Computed values

triclinic C16H16Cl2N4 (space group P-1, triclinic) | HSE06 hybrid DFT | calculated energy band gap: 3.68 eV
orthorhombic Ra3PbSe4 (space group Cmmm, orthorhombic) | HSE06 hybrid DFT | calculated energy band gap: 2.81 eV
monoclinic TlC3ON3 (space group C2/c, monoclinic) | HSE06 hybrid DFT | calculated energy band gap: 2.85 eV
LaNb3O9 (space group C2/m) | HSE06 hybrid DFT | calculated energy band gap: 3.34 eV [experiment: LaNb3O9 (perovskite): band gap = 3.22 eV]
tetragonal Fe2Si (diiron silicide) (space group P4/mmm, tetragonal) | HSE06 hybrid DFT | calculated energy band gap: 0.00 eV
monoclinic C10H9BrO3 (space group P21, monoclinic) | r²SCAN+rVV10 | calculated energy band gap: 3.61 eV
tetragonal Sr2Pd3Bi4 (space group I4/mmm, tetragonal) | r2SCAN meta-GGA | calculated energy band gap: 0.00 eV
MgCdSe2 (space group P-4m2) | HSE06+D3 | calculated energy band gap: 2.59 eV
Ag2HfCl6 (space group R-3) | GW (G0W0 from r²SCAN) | calculated energy band gap: 5.22 eV
monoclinic Ag2ZrTe3 (space group C2/m, monoclinic) | HSE06 hybrid DFT | calculated energy band gap: 0.90 eV
trigonal Sc5FeTe6 (space group P-31m, trigonal) | r2SCAN meta-GGA | calculated energy band gap: 0.00 eV
cubic NbCo2Zn (space group Fm-3m, cubic), +2.4% biaxial strain in the (001) plane, other dimensions held | PBEsol+DMFT | calculated energy band gap: 0.00 eV
tetragonal HfGeVO6 (space group P42nm, tetragonal) | r²SCAN+U | calculated energy band gap: 1.65 eV
rhombohedral potassium niobate, -1% biaxial strain in the (0001) plane | TASK | calculated energy band gap: 3.11 eV
dolomite (calcium magnesium carbonate) | DD-r²SCANH | calculated energy band gap: 9.77 eV
trigonal RbCdInCl6 (space group P312, trigonal) | HSE06 hybrid DFT | calculated energy band gap: 5.06 eV